{"compound": "monoclinic GePtSi3Ta2W", "space_group": "#6", "method": "PET-OMat-S (machine-learned potential)", "unit-cell volume (8 atoms) [Å³]": 123.9}
{"compound": "orthorhombic Ru3Sc2Si3Zr", "space_group": "#38", "method": "r²SCAN", "unit cell volume (18 atoms) [Å³]": 279.8}
{"compound": "Ge2TeSe", "space_group": "R-3m", "method": "r2SCAN+rVV10", "volume of the unit cell (hexagonal axes) [Å³]": 289.8, "number of formula units Z": 3, "volume per atom [Å³]": 24.15}
{"compound": "orthorhombic LiNaRb2Se4Zn2", "space_group": "#21", "method": "r²SCAN", "volume of the conventional unit cell [Å³]": 513.4, "number of atoms in the cell": 20, "volume per atom [Å³]": 25.67}
{"compound": "cubic AlRe4W", "space_group": "#216", "method": "HSE", "unit-cell volume (24 atoms) [Å³]": 374.4}
{"compound": "manganosite (MnO)", "method": "r2SCAN+U", "volume of the unit cell (8 atoms) [Å³]": 87.68}
{"compound": "tetragonal AsIn3P2", "space_group": "#119", "method": "MACE-MPA-0 (machine-learned potential)", "cell volume V (12 atoms) [Å³]": 331.3}
{"compound": "tetragonal Hf2Se8SiZr", "space_group": "#111", "method": "HSE", "cell volume V (12 atoms) [Å³]": 268.6}